When K2HgO2 [I4/mmm] is calculated with HSE06, the cell volume (10 atoms) is 217.8 Å³.

We ran r2SCAN+rVV10 on TlAcS$_2$ [P4/mmm, tetragonal] and found that its cell volume is 105.4 Å³ and its number of atoms in the cell is 4.